The La 3d5/2 core level of pyrochlore La2Sn2O7 was studied in hybrid DFT (HSE06), where its electron binding energy with the valence band edge Ev taken as zero equals 826.98 eV. Within DFT (r2SCAN), the B 1s core level of MgB4 [No. 62] (reference: ZrB2, in space group 191) is found to have an electron binding energy with the valence band edge Ev taken as zero of 188.18 eV, a core-level shift of 0.28 eV, a core-level shift excluding final-state screening of -0.12 eV and a final-state screening contribution to the chemical shift of 0.40 eV. The Ag 3d5/2 core level of Ag2CdSiS4 [Pmn21] was studied in hybrid DFT (HSE06), where its electron binding energy with the valence band edge Ev taken as zero equals 365.02 eV. Within hybrid DFT (HSE06), the O 1s core level of Cu3B7O13Cl [No. 219] is found to have an electron binding energy with the valence band edge Ev taken as zero of 528.79 eV. The O 1s core level of orthorhombic Al2Mo3O12 (reference: IrO2, in space group 136) was studied in DFT (r2SCAN), where its electron binding energy with the valence band edge Ev taken as zero equals 528.43 eV, its core-level shift equals -1.57 eV, its core-level shift excluding final-state screening equals -3.36 eV and its final-state screening contribution to the chemical shift equals 1.79 eV. The Cd 3d5/2 core level of Mg2CdSe3 [No. 9] was studied in hybrid DFT (HSE06), where its electron binding energy with the valence band edge Ev taken as zero equals 401.39 eV. Within hybrid DFT (HSE06), the O 1s core level of Gd3GaO6 [No. 36] is found to have an electron binding energy with the valence band edge Ev taken as zero of 526.35 eV. The Al 2p3/2 core level of ordered Ga0.25Al0.75As [No. 215] was studied in hybrid DFT (HSE06), where its electron binding energy with the valence band edge Ev taken as zero equals 72.68 eV.